Computed values

| formula | symmetry | method | remark | magnetic moment [μB/formula unit] |
|---|---|---|---|---|
| Ag24BeF48Sr7 | P1, triclinic | DFT-r2SCAN | the magnetic order is undecided | 6.00 |